Computed values

r²SCAN gives G-phase V6Ni16Si7 a ΔHf of -0.5 eV/atom.
GGA-PBEsol predicts that GeSi5C6 in Pmm2, No. 25 has a ΔHf of -0.2 eV/atom.
PBE0 predicts that rock salt RbCl in Fm-3m, No. 225 has a ΔHf of -2.1 eV/atom. In the lab, it shows a formation enthalpy of -435.4 kJ/mol, or -2.256 eV/atom (298 K).
r²SCAN gives Mg2NbIn4 in I4/mmm, No. 139 a ΔHf of -0.1 eV/atom.
BEEF-vdW gives Ba3SrTaNbO9 in P3m1, No. 156 a ΔHf of -3.1 eV/atom.
r²SCAN gives HfRuRhGa in F-43m, No. 216 a ΔHf of -0.9 eV/atom.
r²SCAN gives ordered RhSn0.5Si0.5 in Pmmn, No. 59 a ΔHf of -0.7 eV/atom.
r²SCAN predicts that CaAs2 in Cmcm, No. 63 has a ΔHf of -0.8 eV/atom.
r2SCAN+rVV10 predicts that Ba2MgAl2Sb4 in C2/m has a ΔHf of -0.7 eV/atom.
r2SCAN+U gives σ-Ni2P2O7 a ΔHf of -2.1 eV/atom.
BLYP predicts that Ta2CN in Cmc21 has a ΔHf of -0.7 eV/atom.
LDA gives Ir2AgCuAl2 in P4mm, No. 99 (remark: doubtful: it includes the strain energy of another functional's geometry) a ΔHf of -0.3 eV/atom.
r2SCAN+rVV10 predicts that Na2LaHoTe4 in P2/m, No. 10 has a ΔHf of -1.6 eV/atom.
r2SCAN+U gives La2MnO5 in P2_1/c, No. 14 a ΔHf of -3.1 eV/atom.
LDA predicts that Zr3CrO in Cmcm (remark: doubtful: it includes the strain energy of another functional's geometry) has a ΔHf of -1.2 eV/atom.
r2SCAN+rVV10 gives LaY3As4 in Cmmm, No. 65 a ΔHf of -1.8 eV/atom.
HSE06 predicts that AgAl5S8 in F-43m, No. 216 has a ΔHf of -1.1 eV/atom.
GGA-PBEsol predicts that Fr2K2OCl2 in I4/mmm, No. 139 has a ΔHf of -1.6 eV/atom.
r²SCAN gives La2SbSe in Fd-3m, No. 227 a ΔHf of -1.9 eV/atom.
SevenNet-0 (machine-learned potential) predicts that MoTa2VC3 in R3m, No. 160 has a ΔHf of -0.5 eV/atom.
r²SCAN gives V4O in P4/nmm, No. 129 a ΔHf of -0.9 eV/atom.
r²SCAN gives Co4NiCu in P-6 a ΔHf of 0.1 eV/atom.
r²SCAN predicts that La6NiAl2 in P-62m, No. 189 has a ΔHf of -0.2 eV/atom.
r2SCAN+rVV10 gives LaGdCl3 in C2/m, No. 12 a ΔHf of -2.2 eV/atom.
r²SCAN predicts that MoON in P-6m2, No. 187 has a ΔHf of -1.1 eV/atom.
r2SCAN+rVV10 predicts that Hg5Ga2S8 in I-4m2, No. 119 has a ΔHf of -0.4 eV/atom.
r2SCAN+rVV10 gives RbLi2AsI6 in R-3 a ΔHf of -0.9 eV/atom.
r2SCAN+rVV10 gives La4SiSI2 in P2/m, No. 10 a ΔHf of -1.6 eV/atom.
r²SCAN gives Mg6RhPd in I4/mmm a ΔHf of -0.3 eV/atom.
r2SCAN+U gives La3Ga2CrO9 in P-3m1, No. 164 a ΔHf of -3.1 eV/atom.
rev-vdW-DF2 gives Mg3PdGa2Al3 in P-62m a ΔHf of -0.3 eV/atom.
r2SCAN+rVV10 gives C2H6N8O3 in P-1, No. 2 a ΔHf of -0.2 eV/atom.